| compound | space group | theory | remark | result |
|---|---|---|---|---|
| Er$_2$SiO$_4$Se | Pbcm | r2SCAN meta-GGA | - | highest phonon frequency 1015 cm-1; highest longitudinal phonon frequency at gamma 1007 cm-1; mean phonon frequency 370 cm-1; Debye temperature of the mean phonon frequency 709 K; widest phonon gap 236 cm-1; zero point energy 68.8 meV/atom |
| PtGe$_2$ | Pnnm | r2SCAN meta-GGA | - | highest phonon frequency 253 cm-1; mean phonon frequency 151 cm-1; Debye temperature of the mean phonon frequency 290 K; widest phonon gap 0 cm-1; zero point energy 28.1 meV/atom; isochoric specific heat at 298 K 0.209 J/(g K) |
| Sc$_2$HfS$_5$ | Cmcm | r2SCAN meta-GGA | - | highest phonon frequency 447 cm-1; highest longitudinal phonon frequency at gamma 447 cm-1; mean phonon frequency 212 cm-1; Debye temperature of the mean phonon frequency 407 K; widest phonon gap 0 cm-1; zero point energy 39.5 meV/atom |
| Ba4YCuW2O12 | P4/mmm | r2SCAN meta-GGA | has imaginary modes; may be too low, without LO-TO splitting | highest phonon frequency 841 cm-1 |
| SnAs$_2$O$_4$ | P2$_1$/c | r2SCAN meta-GGA | - | highest phonon frequency 799 cm-1; mean phonon frequency 319 cm-1; Debye temperature of the mean phonon frequency 612 K; widest phonon gap 46 cm-1; zero point energy 59.4 meV/atom; isochoric specific heat at 298 K 0.415 J/(g K) |